BaCdPb [P6$_{3}$mc, no. 186] was studied in DFT-r2SCAN, where its net moment per formula unit equals 0.00 μB.
CaTh$_{2}$Sc [Pmmn, no. 59] was studied in DFT-r2SCAN, where its net moment per formula unit equals 0.00 μB.
MgNbFe$_{2}$ [Fm$\bar{3}$m, no. 225] was studied in DFT-HSE06 (remark: another spin order may be lower), where its net moment per formula unit equals 5.03 μB.
Within DFT-r2SCAN, TiV2CrTc2 [Cmmm] (remark: the magnetic order is undecided) is found to have a net moment per formula unit of 1.23 μB.